First-principles data

Crystal  Space group  Theory  Volume [Å³/atom]
GaAl2PBi2  P3m1  LDA  26.9